According to r²SCAN+SOC, CsCrGe₂Br₈ (P3̄) has a magnetic polarization J (spin only) of 0.09 T.

According to TM, K₂HfH₆ (P6̄2m) (+1.5% biaxial strain in the (0001) plane, other dimensions held) has a computed bandgap of 3.97 eV.

At the PBEsol level, TaIr₂Ga (P4/mmm) (remark: without LO-TO splitting) shows a top zone-centre optical mode of 229 cm-1.

According to r²SCAN+rVV10, La₂InBi₄ (P4̄m2) has a shear modulus μ of 26 GPa and a Young's modulus (Y) of 66 GPa.

At the r²SCAN level, AgNb2O6 (P21/c) shows a hole effective mass along b of 4.4 mₑ, a mh* (23° from a) of 4.9 mₑ and an effective mass of holes at 23° to the ab-plane normal of 10 mₑ.

According to r²SCAN+U, MgCo₄O₈ (C2) has an effective mass of holes at 11° to the ab-plane normal of 2.8 mₑ, a hole effective mass along b of 4.0 mₑ and a mh* (11° from a) of 8.3 mₑ.

According to r²SCAN, tin-site indium (InSn) (next to 5 S and 1 Te) in Sn₄S₆SeTe (Cm) (1 in 8) has a unit-cell parameter a of 12.88 Å, a lattice constant b of 7.605 Å, a cell length c of 7.505 Å, a mean distance between the dopant and its 6 nearest neighbours of 2.695 Å and a relative change in mean atomic volume of -0.544 %.

According to HSE06, CaHgF4 (P4/mmm) has an onset of the high-absorption region (α ≥ 10/μm) of 5.937 eV, a R at 589 nm of 4.465 %, a real part of the complex refractive index at 589 nm of 1.536, an extinction coefficient κ (λ = 589 nm) of 0.000 and a real part of the complex refractive index at 193 nm of 1.779.

According to r²SCAN+SOC, p-type carriers in InPO₄ (Pnma) has a maximum power factor per unit relaxation time (PF/τ) at room temperature of 23 ×10¹⁰ W/(m K² s), a maximum power factor per unit relaxation time (PF/τ) at 600 K of 35 ×10¹⁰ W/(m K² s) and a maximum power factor per unit relaxation time (PF/τ) at 900 K of 35 ×10¹⁰ W/(m K² s).

According to r²SCAN, AcPtH2 (R-3m) has a ratio of absorption cross-section to particle volume for a small sphere suspended in water at wavelengths of 400 to 700 nm of 22 μm²/μm³ and a ratio of absorption cross-section to particle volume for a small sphere suspended in water at wavelengths of 700 to 1350 nm of 15 μm²/μm³.

According to HSE06+D3(BJ), Re₂MoS₅Te (P3m1) has a net spin moment of 0.14 Bohr magnetons per atom.

According to r²SCAN+rVV10 with HSE06 band edges, selenium-site phosphorus (PSe) in In₄Se₃ (Pnnm) (site 4g at 0.35 0.1 0, in the growth that favours it most) has a formation energy in the 0 charge state with the Fermi level at the valence band maximum of 0.96 eV and a formation energy in the -1 charge state with the Fermi level at the valence band maximum of 0.96 eV.